First-principles data

Calculations on MoN (space group P63/mmc) with r²SCAN yield a unit-cell volume of 79.92 Å³, a number of atoms in the cell of 8 and a volume per atom of 9.990 Å³.
With SevenNet-l3i5 (machine-learned potential), we obtain for Pt2Si (space group Fm-3m) a unit-cell volume of 189.3 Å³ and a number of atoms in the cell of 12.